* magnesium mercury selenide MgHg2Se3 [#164]: SCAN+rVV10 unit cell volume 134.7 Å³, number of atoms in the cell 6, volume per atom 22.45 Å³
* Ba2Sr2AsBiO [#44]: SevenNet-l3i5 (machine-learned potential) conventional cell volume 474.9 Å³, number of formula units Z 2
* magnesium tungsten oxide MgWO4 [#88]: HSE06 conventional cell volume 263.1 Å³, number of formula units Z 4
* CaPbF6 [Fm-3m]: r2SCAN volume of the conventional unit cell (Z = 4) 641.0 Å³
* Hf3TiSn8 [P422]: optPBE-vdW volume of the conventional unit cell 302.8 Å³, number of formula units Z 1
* V-Mo-W compound V4Mo3W [#69]: HISS unit cell volume 455.4 Å³, number of formula units Z 4, volume per atom 14.23 Å³
* RbPO3 [#62]: r2SCAN unit cell volume 354.0 Å³, number of formula units Z 4
* five-layer Aurivillius Ti5Bi4Ca2O18: r2SCAN volume of the unit cell (Z = 4) 1435 Å³
* Pb3S2Se [#12]: PET-MAD-S 1.6 (machine-learned potential) conventional cell volume 664.1 Å³, number of formula units Z 4
* Ti-Ta-Mo-Rh compound Ti2TaMoRh2 [#99]: BLYP unit cell volume 100.3 Å³, number of atoms in the cell 6
* Sr7HfB6O18 [#148]: r2SCAN cell volume V (hexagonal axes, 96 atoms) 1273 Å³, volume per atom 13.26 Å³
* strontium lead selenide Sr3PbSe4 [#47]: PET-MAD-S 1.6 (machine-learned potential) cell volume (8 atoms) 244.2 Å³, volume per atom 30.53 Å³